Calculated properties

Compound	Symmetry	System	Theory	Calculated bandgap [eV]
tungsten arsenide (WAs2)	Cmc21, orthorhombic	-1% strain applied along the [001] axis	r2SCAN	0.00
Cs2LiCr3F12	R-3m	-	r2SCAN+U	3.07
yttrium indium titanium oxide (YInTiO5)	Pnma, orthorhombic	-	HSE06	4.24
silver lead chloride (Ag2PbCl6)	C2/c, monoclinic	-	r2SCAN+rVV10	0.00
antifluorite Li2Te	-	-	HSE06 with spin-orbit coupling	2.89
Pd5Au	P4/mmm	-	r2SCAN	0.00
potassium lanthanum hafnium telluride (K3La3HfTe8)	R-3m, rhombohedral	-	r2SCAN+rVV10	1.43
Cd4HgSSe4	Imm2, orthorhombic	-	PBEsol	0.23
lithium silver manganese chloride (LiAgMnCl6)	P-31c, trigonal	-	HSE06	0.94
rubidium copper cadmium fluoride (Rb4CuCd3F12)	I4/mmm, tetragonal	-	r2SCAN+U	2.44
intermetallic CaAlNbIr2	I-4m2, tetragonal	-	HSE06	0.00
MoN2	P63/mmc	no spin	r2SCAN+rVV10	0.00